ε-NiIn (P6/mmm) | r2SCAN | one-dimensional rms displacement of Ni atoms at 298 K 0.078 Å | one-dimensional rms displacement of In atoms at 298 K 0.087 Å